## defect chalcopyrite mercury gallium selenide in I-4
r2SCAN, of the electrons alone, at long wavelengths results
Δn: 0.062
refraction index: 2.760